We ran r2SCAN on Hf$_3$Ir$_2$Si$_3$ (space group Cmcm) and found that its mean Bader basin volume (Hf) is 14.0 Å³, its mean Bader basin volume (Ir) is 21.8 Å³ and its mean Bader basin volume (Si) is 14.6 Å³.
When a neutral Cu vacancy in CuHg2AlS4 (space group I-4) (Cu-rich) is calculated with r2SCAN, the unrelaxed formation energy is 1.06 eV.